Simulation summary

Compound & Symmetry & System & Method & Remark & Result \\
\hline
orthorhombic Ti$_{2}$Sn$_{3}$O$_{10}$ & Cmm2, orthorhombic & p-type transport & HSE06 + spin-orbit coupling & - & Seebeck coefficient (1e+18 cm⁻³ doping, 300 K) 568 μV K⁻¹; Seebeck coefficient (1e+19 cm⁻³ doping, 300 K) 370 μV K⁻¹; Seebeck coefficient (1e+20 cm⁻³ doping, 300 K) 178 μV K⁻¹; Seebeck coefficient (1e+21 cm⁻³ doping, 300 K) 48 μV K⁻¹ \\
rhombohedral Bi$_{2}$Ge$_{3}$Se$_{6}$ & R3m, rhombohedral & p-type transport & HSE06 + spin-orbit coupling & - & Seebeck coefficient (1e+18 cm⁻³ doping, 300 K) -3 μV K⁻¹; Seebeck coefficient (1e+19 cm⁻³ doping, 300 K) -3 μV K⁻¹; Seebeck coefficient (1e+20 cm⁻³ doping, 300 K) -3 μV K⁻¹ \\
CuGeSiP3 & Cm & holes & HSE06 + spin-orbit coupling & - & Seebeck coefficient (1e+18 cm⁻³ doping, 300 K) 509 μV K⁻¹; Seebeck coefficient (1e+19 cm⁻³ doping, 300 K) 313 μV K⁻¹; Seebeck coefficient (1e+20 cm⁻³ doping, 300 K) 128 μV K⁻¹; Seebeck coefficient (1e+21 cm⁻³ doping, 300 K) 17 μV K⁻¹ \\
orthorhombic strontium thiogallate (SrGa$_{2}$S$_{4}$) & Cccm, orthorhombic & p-type transport & HSE06 + spin-orbit coupling & - & Seebeck coefficient (1e+18 cm⁻³ doping, 300 K) 625 μV K⁻¹; Seebeck coefficient (1e+19 cm⁻³ doping, 300 K) 427 μV K⁻¹; Seebeck coefficient (1e+20 cm⁻³ doping, 300 K) 235 μV K⁻¹; Seebeck coefficient (1e+21 cm⁻³ doping, 300 K) 70 μV K⁻¹ \\
orthorhombic ordered Cd$_{0.25}$Zn$_{0.75}$Se & Amm2, orthorhombic & p-type transport & HSE06 + spin-orbit coupling & - & Seebeck coefficient (1e+18 cm⁻³ doping, 300 K) 460 μV K⁻¹; Seebeck coefficient (1e+19 cm⁻³ doping, 300 K) 272 μV K⁻¹; Seebeck coefficient (1e+20 cm⁻³ doping, 300 K) 129 μV K⁻¹; Seebeck coefficient (1e+21 cm⁻³ doping, 300 K) 44 μV K⁻¹ \\
Sr6N2Te3 & I4/mmm & holes & HSE06 + spin-orbit coupling & - & Seebeck coefficient (1e+18 cm⁻³ doping, 300 K) 575 μV K⁻¹; Seebeck coefficient (1e+19 cm⁻³ doping, 300 K) 380 μV K⁻¹; Seebeck coefficient (1e+20 cm⁻³ doping, 300 K) 206 μV K⁻¹; Seebeck coefficient (1e+21 cm⁻³ doping, 300 K) 73 μV K⁻¹ \\
rhombohedral ordered Cd$_{0.8}$Zn$_{0.2}$S & R3m, rhombohedral & p-type transport & HSE06 + spin-orbit coupling & - & Seebeck coefficient (1e+18 cm⁻³ doping, 300 K) 537 μV K⁻¹; Seebeck coefficient (1e+19 cm⁻³ doping, 300 K) 342 μV K⁻¹; Seebeck coefficient (1e+20 cm⁻³ doping, 300 K) 167 μV K⁻¹; Seebeck coefficient (1e+21 cm⁻³ doping, 300 K) 65 μV K⁻¹ \\
monoclinic SrCaGaGeN & P2$_{1}$/m, monoclinic & p-type transport & HSE06 + spin-orbit coupling & - & Seebeck coefficient (1e+18 cm⁻³ doping, 300 K) 404 μV K⁻¹; Seebeck coefficient (1e+19 cm⁻³ doping, 300 K) 215 μV K⁻¹; Seebeck coefficient (1e+20 cm⁻³ doping, 300 K) 77 μV K⁻¹ \\
tetragonal Ag$_{2}$BeGeO$_{4}$ & I-4, tetragonal & p-type transport & r2SCAN + spin-orbit coupling & The undoped crystal's own electrons and holes change the coefficient by 10 μV/K or more up to 10¹⁹ per cm³ at 900 K, and the second set's often at heavier doping and lower temperature too. Those values, of which some even have their sign reversed, hang on the gap, and on giving electrons and holes the same relaxation time. r2SCAN usually makes a gap too narrow. HSE06 gives these bands a gap of 2.16 eV & Seebeck coefficient (1e+18 cm⁻³ doping, 300 K) 786 μV K⁻¹; Seebeck coefficient (1e+19 cm⁻³ doping, 300 K) 587 μV K⁻¹; Seebeck coefficient (1e+20 cm⁻³ doping, 300 K) 389 μV K⁻¹; Seebeck coefficient (1e+21 cm⁻³ doping, 300 K) 194 μV K⁻¹ \\
Li6AsS5I & Cc & electrons & r2SCAN + spin-orbit coupling & - & Seebeck coefficient (1e+18 cm⁻³ doping, 300 K) -356 μV K⁻¹; Seebeck coefficient (1e+19 cm⁻³ doping, 300 K) -171 μV K⁻¹ \\
Na2Si2O5 & P21/c & holes & r2SCAN + spin-orbit coupling & The holes are so heavy that they may hop rather than move in bands, which the calculation assumes & Seebeck coefficient (1e+18 cm⁻³ doping, 300 K) 794 μV K⁻¹; Seebeck coefficient (1e+19 cm⁻³ doping, 300 K) 596 μV K⁻¹; Seebeck coefficient (1e+20 cm⁻³ doping, 300 K) 397 μV K⁻¹; Seebeck coefficient (1e+21 cm⁻³ doping, 300 K) 196 μV K⁻¹ \\
beta-beryllium oxide & - & electron carriers & r2SCAN + spin-orbit coupling & - & Seebeck coefficient (1e+18 cm⁻³ doping, 300 K) -424 μV K⁻¹; Seebeck coefficient (1e+19 cm⁻³ doping, 300 K) -232 μV K⁻¹; Seebeck coefficient (1e+20 cm⁻³ doping, 300 K) -79 μV K⁻¹ \\
Ba3Sc2WO9 & P-3m1 & holes & HSE06 + spin-orbit coupling & - & Seebeck coefficient (1e+18 cm⁻³ doping, 300 K) 677 μV K⁻¹; Seebeck coefficient (1e+19 cm⁻³ doping, 300 K) 481 μV K⁻¹; Seebeck coefficient (1e+20 cm⁻³ doping, 300 K) 299 μV K⁻¹; Seebeck coefficient (1e+21 cm⁻³ doping, 300 K) 152 μV K⁻¹ \\
orthorhombic Sc$_{3}$GaO$_{6}$ & Cmc2$_{1}$, orthorhombic & p-type transport & HSE06 + spin-orbit coupling & - & Seebeck coefficient (1e+18 cm⁻³ doping, 300 K) 579 μV K⁻¹; Seebeck coefficient (1e+19 cm⁻³ doping, 300 K) 382 μV K⁻¹; Seebeck coefficient (1e+20 cm⁻³ doping, 300 K) 195 μV K⁻¹; Seebeck coefficient (1e+21 cm⁻³ doping, 300 K) 83 μV K⁻¹ \\
monoclinic potassium hydroxide (KOH) & P2$_{1}$/c, monoclinic & electron carriers & HSE06 + spin-orbit coupling & - & Seebeck coefficient (1e+18 cm⁻³ doping, 300 K) -394 μV K⁻¹; Seebeck coefficient (1e+19 cm⁻³ doping, 300 K) -204 μV K⁻¹; Seebeck coefficient (1e+20 cm⁻³ doping, 300 K) -63 μV K⁻¹ \\
CaLa4Cu6S10 & P-1 & electrons & HSE06 + spin-orbit coupling & - & Seebeck coefficient (1e+18 cm⁻³ doping, 300 K) -589 μV K⁻¹; Seebeck coefficient (1e+19 cm⁻³ doping, 300 K) -392 μV K⁻¹; Seebeck coefficient (1e+20 cm⁻³ doping, 300 K) -203 μV K⁻¹; Seebeck coefficient (1e+21 cm⁻³ doping, 300 K) -55 μV K⁻¹ \\
La5O2NS4 & C2/m & holes & HSE06 + spin-orbit coupling & - & Seebeck coefficient (1e+18 cm⁻³ doping, 300 K) 614 μV K⁻¹; Seebeck coefficient (1e+19 cm⁻³ doping, 300 K) 416 μV K⁻¹; Seebeck coefficient (1e+20 cm⁻³ doping, 300 K) 214 μV K⁻¹ \\
MgTe2O5 & Pbcn & holes & HSE06 + spin-orbit coupling & - & Seebeck coefficient (1e+18 cm⁻³ doping, 300 K) 457 μV K⁻¹; Seebeck coefficient (1e+19 cm⁻³ doping, 300 K) 262 μV K⁻¹; Seebeck coefficient (1e+20 cm⁻³ doping, 300 K) 98 μV K⁻¹; Seebeck coefficient (1e+21 cm⁻³ doping, 300 K) 23 μV K⁻¹ \\
Rb2PdC2 & P-3m1 & electrons & r2SCAN + spin-orbit coupling & - & Seebeck coefficient (1e+18 cm⁻³ doping, 300 K) -514 μV K⁻¹; Seebeck coefficient (1e+19 cm⁻³ doping, 300 K) -318 μV K⁻¹; Seebeck coefficient (1e+20 cm⁻³ doping, 300 K) -140 μV K⁻¹; Seebeck coefficient (1e+21 cm⁻³ doping, 300 K) -39 μV K⁻¹ \\
epsilon-indium monoselenide & - & electron carriers & HSE06 + spin-orbit coupling & - & Seebeck coefficient (1e+18 cm⁻³ doping, 300 K) -232 μV K⁻¹; Seebeck coefficient (1e+19 cm⁻³ doping, 300 K) -81 μV K⁻¹; Seebeck coefficient (1e+20 cm⁻³ doping, 300 K) -20 μV K⁻¹ \\
Ga2S3 & Cm & holes & r2SCAN + spin-orbit coupling & - & Seebeck coefficient (1e+18 cm⁻³ doping, 300 K) 632 μV K⁻¹; Seebeck coefficient (1e+19 cm⁻³ doping, 300 K) 433 μV K⁻¹; Seebeck coefficient (1e+20 cm⁻³ doping, 300 K) 236 μV K⁻¹; Seebeck coefficient (1e+21 cm⁻³ doping, 300 K) 62 μV K⁻¹ \\
tetragonal SrGa$_{2}$Te$_{4}$ & I422, tetragonal & electron carriers & r2SCAN + spin-orbit coupling & The undoped crystal's own electrons and holes change the coefficient by 10 μV/K or more up to 10¹⁸ per cm³ at 600 K and up to 10¹⁹ at 900 K, and the second set's often at heavier doping and lower temperature too. Those values hang on the gap, and on giving electrons and holes the same relaxation time. r2SCAN usually makes a gap too narrow. HSE06 gives these bands a gap of 0.71 eV & Seebeck coefficient (1e+18 cm⁻³ doping, 300 K) -301 μV K⁻¹; Seebeck coefficient (1e+19 cm⁻³ doping, 300 K) -126 μV K⁻¹; Seebeck coefficient (1e+20 cm⁻³ doping, 300 K) -33 μV K⁻¹ \\
BaAsSe2 & C2 & holes & r2SCAN + spin-orbit coupling & - & Seebeck coefficient (1e+18 cm⁻³ doping, 300 K) 587 μV K⁻¹; Seebeck coefficient (1e+19 cm⁻³ doping, 300 K) 394 μV K⁻¹; Seebeck coefficient (1e+20 cm⁻³ doping, 300 K) 234 μV K⁻¹; Seebeck coefficient (1e+21 cm⁻³ doping, 300 K) 102 μV K⁻¹ \\
α-cesium bifluoride & I4/mcm, tetragonal & p-type transport & r2SCAN + spin-orbit coupling & - & Seebeck coefficient (1e+18 cm⁻³ doping, 300 K) 701 μV K⁻¹; Seebeck coefficient (1e+19 cm⁻³ doping, 300 K) 504 μV K⁻¹; Seebeck coefficient (1e+20 cm⁻³ doping, 300 K) 314 μV K⁻¹; Seebeck coefficient (1e+21 cm⁻³ doping, 300 K) 164 μV K⁻¹ \\